crystal & case & theory & remark & result \\
\hline
monoclinic HfO₂ & Ba atom occupying a Hf lattice site (BaHf) & DFT-HSE06 & - & net spin moment (charge -2) 0 μB \\
hexagonal GaN & Li atom occupying a Ga lattice site complexed with a Sc atom occupying a Ga lattice site (LiGa–ScGa) & DFT-HSE06 & another spin is within 0.1 eV & net spin moment (charge +1) 3 μB; net spin moment (charge 0) 2 μB \\